Calculated properties

HSE06+D3(BJ) gives rhombohedral BaPbCl in R-3m, No. 166 a unit cell volume (hexagonal axes) of 601.9 Å³, a number of atoms in the cell of 18 and a volume per atom of 33.44 Å³.

r2SCAN gives monoclinic Th4ZnAl3 in Pm, No. 6 a unit cell volume of 210.9 Å³ and a number of atoms in the cell of 8.

PET-OMat-S (machine-learned potential) gives rhombohedral CoNi5Al9 in R3, No. 146 a volume of the conventional unit cell (hexagonal axes, Z = 3) of 620.4 Å³.

r2SCAN gives hexagonal FeB in P-6m2, No. 187 a cell volume V (Z = 1) of 16.04 Å³.

r2SCAN+rVV10 predicts that CaThTe2 in P4/mmm has a unit cell volume (4 atoms) of 125.2 Å³.

r2SCAN+rVV10 gives hexagonal WHf3S8 in P-6m2, No. 187 a unit cell volume (12 atoms) of 253.4 Å³.

MS1 predicts that orthorhombic Y2InGa in Amm2, No. 38 has a unit-cell volume (8 atoms) of 208.7 Å³.

LDA gives tetragonal HfTiN2 in P4/mmm, No. 123 a unit cell volume of 41.04 Å³ and a number of formula units Z of 1.

r2SCAN gives MgNi2In in P63/mmc a conventional cell volume (Z = 2) of 120.1 Å³.

r2SCAN gives tetragonal HoOs2Sn2 in I4/mmm, No. 139 a cell volume (10 atoms) of 215.4 Å³.

optPBE-vdW predicts that D03 Cu3Al has a unit cell volume (Z = 4) of 203.6 Å³.

r2SCAN gives hexagonal Zr4SiC3 in P63/mmc, No. 194 a volume of the unit cell (Z = 2) of 234.9 Å³ and a volume per atom of 14.68 Å³.

PBEsol gives SrHf2N3 in P-3m1 a unit-cell volume of 78.06 Å³ and a number of formula units Z of 1.

r2SCAN predicts that hexagonal PdBi in P63/mmc, No. 194 has a unit cell volume of 90.52 Å³, a number of atoms in the cell of 4 and a volume per atom of 22.63 Å³.

LDA predicts that hcp Cu in P63/mmc, No. 194 has a cell volume V (2 atoms) of 21.89 Å³.

PBE+U predicts that SrCr2Ga2O7 in C2/c has a volume of the conventional unit cell of 703.7 Å³ and a number of formula units Z of 4.